Fe4Ni (space group Fmmm) by r2SCAN+DMFT at 600 K with a fixed double counting, paramagnetic => paramagnet's gap by DMFT 0.0 eV, largest instantaneous local moment along one axis by DMFT 2.44 μB, paramagnet's largest lasting local moment along one axis by DMFT 1.97 μB
L21 Mn2TiSi, u: 9.2, double counting: fixed, bands: r2scan, kelvin: 600 by r2SCAN+DMFT at 600 K with U = 9.2 eV and a fixed double counting, paramagnetic => paramagnet's gap by DMFT 0.0 eV, paramagnet's largest lasting local moment along one axis by DMFT 0.80 μB, largest instantaneous local moment along one axis by DMFT 2.03 μB
tetragonal TiVMn4Al2 (space group P4/mmm), double counting: fixed, bands: r2scan, kelvin: 600 by r2SCAN+DMFT at 600 K with a fixed double counting, paramagnetic => paramagnet's gap by DMFT 0.0 eV, paramagnet's largest lasting local moment along one axis by DMFT 1.33 μB, largest instantaneous local moment along one axis by DMFT 2.33 μB
FeCoAl2 (space group P2/m), j: 0.9, double counting: fixed, bands: pbesol, kelvin: 600 by PBEsol+DMFT at 600 K with J = 0.9 eV and a fixed double counting, paramagnetic => paramagnet's gap by DMFT 0.0 eV, mass enhancement by DMFT 2.15, electronic heat capacity coefficient γ by DMFT, per formula unit 19.2 mJ/(mol K²), paramagnet's largest lasting local moment along one axis by DMFT 0.90 μB, largest instantaneous local moment along one axis by DMFT 1.88 μB
V11MnGa6N6 (space group P31m), double counting: following, bands: r2scan, kelvin: 600 by r2SCAN+DMFT at 600 K, paramagnetic => paramagnet's gap by DMFT 0.0 eV, lasting local moment by DMFT 3.20 μB, instantaneous local moment by DMFT 3.53 μB
hexagonal Fe2AlC (space group P6_3/mmc), double counting: fixed, bands: r2scan, kelvin: 600 by r2SCAN+DMFT at 600 K with a fixed double counting, paramagnetic => paramagnet's gap by DMFT 0.0 eV, paramagnet's largest lasting local moment along one axis by DMFT 0.64 μB, largest instantaneous local moment along one axis by DMFT 1.81 μB
triclinic Ti3Nb2Mn6Zn (space group P-1), double counting: fixed, bands: r2scan, kelvin: 600 by r2SCAN+DMFT at 600 K with a fixed double counting, paramagnetic => paramagnet's gap by DMFT 0.0 eV, paramagnet's largest lasting local moment along one axis by DMFT 0.81 μB, largest instantaneous local moment along one axis by DMFT 2.24 μB
hexagonal NiPd5 (space group P-6m2), double counting: fixed, bands: pbesol, kelvin: 600 by PBEsol+DMFT at 600 K with a fixed double counting, paramagnetic => paramagnet's gap by DMFT 0.0 eV, mass enhancement by DMFT 1.51, electronic heat capacity coefficient γ by DMFT, per formula unit 44.0 mJ/(mol K²), paramagnet's largest lasting local moment along one axis by DMFT 0.64 μB, largest instantaneous local moment along one axis by DMFT 1.09 μB